We ran DFT (r2SCAN) on Ti3AlO(130) surface in Cmcm, no. 63 and found that its work function is 3.91 eV. When Ca2MgPd2(112) surface in Immm, no. 71 is calculated with DFT (r2SCAN), the work function is 3.22 eV. We ran DFT (r2SCAN) on the (101) surface of YPt5Al2 in I4/mmm (ending in half a plane of Y over Pt) and found that its work function is 3.75 eV. When CaNi4B(10-11) surface in P6/mmm, no. 191 (Ca termination above Ni) is calculated with DFT (r2SCAN), the work function is 3.01 eV. When Sr5Ta5O17(110) surface in Pnnm, no. 58 (O (out of SrO) termination above O, O, O, Ta2O2 and 2 Sr) is calculated with DFT (r2SCAN), the work function is 4.69 eV. When a (100) thin film of Ca2Au2Zn (approximately 11 Å thick, indexed in the ordered unit cell, with Y on the outermost Ca sites) is calculated with DFT (r2SCAN), the work function is 3.09 eV. When Sr2CaPd4Sb3(001) surface in P-4m2, no. 115 (half a plane of Pd termination above Sr) is calculated with DFT (r2SCAN), the work function is 3.10 eV. We ran v2-sregTM on Zr4CoPt(101) surface in P4/mcc, no. 124 (t_film = 8.3 Å) and found that its work function is 3.67 eV. When Ca2RhN2(001) surface in I4/mmm, no. 139 (t_film = 18.4 Å) is calculated with HSEsol, the work function is 2.49 eV. When Y2Ir2Si(110) surface in C2/c, no. 15 is calculated with DFT (r2SCAN), the work function is 2.73 eV. We ran DFT (r2SCAN) on the (001) surface of Pd5AlGe in P4/mmm (ending in 2 Pd over PdAl) and found that its work function is 4.88 eV. We ran DFT (r2SCAN) on the (10-10) surface of Y9In3N2 in P-3m1 (ending in 2 Y over YInN, 2 Y and YInN) and found that its work function is 3.18 eV. When Zr2Ta3Ir(0001) surface in P63/mmc, no. 194 (Ir termination above Zr) is calculated with DFT (r2SCAN), the work function is 3.60 eV. We ran HISS+SOC on WCr(001) surface in Imma, no. 74 (t_film = 8.5 Å) and found that its work function is 5.07 eV. When Ce2Mo2C3(31-1) surface in C2/m, no. 12 (Mo termination above Ce2C3) is calculated with DFT (r2SCAN), the work function is 3.12 eV. When V3Ru2Fe2(0001) surface in R-3m, no. 166 (t_film = 11.8 Å) is calculated with r2SCAN+rVV10 (remark: doubtful), the work function is 4.33 eV. We ran r2SCAN+rVV10 on Hf2CuSi4(010) surface in Cmcm, no. 63 and found that its work function is 4.28 eV. When the (100) surface of KW19N30 in Amm2 is calculated with DFT (r2SCAN), the work function is 2.19 eV. We ran DFT (PBEsol) on a (100) thin film of FePtNi (approximately 8 Å thick, indexed in the ordered unit cell, with Pd on the outermost Fe sites) and found that its work function is 5.32 eV. We ran r2SCAN+SOC on TaNbC2(11-20) surface in R3m, no. 160 (t_film = 7.7 Å) and found that its work function is 3.96 eV. We ran DFT (r2SCAN) on SrRuO3(001) surface in I4/mcm, no. 140 (SrO termination above RuO2) and found that its work function is 2.11 eV. As measured, SrRuO3 (perovskite, Pnma) has a work function of 5.2 eV. We ran HSEsol+SOC on VMo4(010) surface in C2/m, no. 12 (t_film = 8.7 Å) and found that its work function is 4.63 eV. When Nb5B6(001) surface in Cmmm, no. 65 (Nb2B4 termination above Nb3B2) is calculated with DFT (r2SCAN), the work function is 4.35 eV. We ran SOGGA on SrCuSn2(001) surface in Cmcm, no. 63 (t_film = 4.5 Å) and found that its work function is 3.74 eV. We ran DFT (PBEsol) on the (100) surface of Rh5Si3 in Pbam and found that its work function is 4.64 eV. We ran HISS on the (10-10) surface of La3AuGa3Ge2 in P-62m (18.9 Å film) and found that its work function is 2.53 eV. We ran DFT (r2SCAN) on the (101) surface of TiRhSi in Pnma (ending in TiSi over Ti) and found that its work function is 4.07 eV. We ran DFT (r2SCAN) on the (10-11) surface of hcp Ho in P63/mmc (ending in Ho over Ho) and found that its work function is 3.17 eV. Measurements on Ho (P63/mmc) find a work function of 3.09 eV (thermionic). We ran DFT (r2SCAN) on Pd3Te4(100) surface in C2/m, no. 12 (Pd termination above Te) and found that its work function is 4.92 eV. When NaCd3(211) surface in Fm-3m, no. 225 is calculated with r2SCAN+rVV10, the work function is 3.23 eV. When Ti2Pd2Ag(100) surface in P4/mbm, no. 127 (t_film = 14.8 Å) is calculated with optB88-vdW, the work function is 4.13 eV. We ran DFT (r2SCAN) on the (111) surface of Cu3Al in P4/mmm (ending in Cu3Al over Cu3Al) and found that its work function is 4.86 eV.